Simulation summary

Calculations on trigonal GaLaTeO₆(101̄1) in P3̄1c, trigonal (terminated by a half layer of La, with O beneath, from the bulk band edges) with hybrid DFT (HSE06) yield a surface electron affinity of 2.18 eV.
Calculations on Sc4NiZnGa2 in R-3m with DFT (r2SCAN) yield a bulk modulus of 93 GPa.
Calculations on cubic Ca₃SbBr₃ in Pm3̄m, cubic with DFT (PBEsol) yield a volume of 31.4 Å³/atom.
Calculations on P6₃/mmc TaS₂ (0001) on top of F4̄3m SiGe (110) with r²SCAN+rVV10 (remark: this method failed a lab check: work of separation) yield a work of separation of 0.82 J/m².